First-principles data

r2SCAN+rVV10 run on MgF2(101)/NbBO4(110) interface finished: work of separation = 1.47 J/m², shortest distance across = 1.95 Å
r2SCAN+rVV10 run on ZrSiS(001)/rhombohedral InSe(0001) interface (remark: this method failed a lab check: work of separation) finished: work of separation = 0.302 J/m²
r2SCAN+rVV10 run on LaOCl(001)/InP(100) interface finished: work of separation = 0.619 J/m², shortest distance across = 2.82 Å, interface dipole = 0.126 eV
r2SCAN+rVV10 run on BAs(110)/GdNbO4(110) interface finished: work of separation = 0.83 J/m², shortest distance across = 1.46 Å, interface dipole = 1.57 eV
r2SCAN+rVV10 run on KI(100)/KCl(100) interface finished: work of separation = 0.164 J/m², shortest distance across = 3.23 Å, interface dipole = 0.169 eV
r2SCAN+rVV10 run on Pm-3m LaPd3(111) on Fm-3m Au(111) finished: work of separation = 2.69 J/m², shortest distance across = 2.87 Å, contact potential = -1.55 eV
r2SCAN+rVV10 run on Im-3m Na(100) on I4/mmm WSi2(101), fit 2 finished: work of separation = 1.53 J/m², shortest distance across = 2.90 Å, contact potential = -2.50 eV
r2SCAN+rVV10 run on TiO2(100) [P4_2/mnm]/ZnSe2(100) interface finished: work of separation = 0.52 J/m², shortest distance across = 2.12 Å, interface dipole = 0.44 eV